{"formula": "Ca2CoSi", "sg": "Fmm2", "xc": "r2SCAN+rVV10", "calculated energy band gap of an isolated layer [eV]": 0.00}